First-principles data

- 3R-molybdenum(IV) sulfide in R3m, #160, 2D form, 4 layers thick: HSE06@PBE (remark: doubtful: the step to a band edge, which was taken from another method's bands, may not hold here) calculated band gap 1.39 eV
- Yb2O3 in C2/m: r²SCAN+rVV10 formation energy from the elements -3.51 eV atom⁻¹; vs measured: Yb2O3 (C-type (bcc), Ia-3): formation enthalpy -1814 kJ/mol (298.15 K)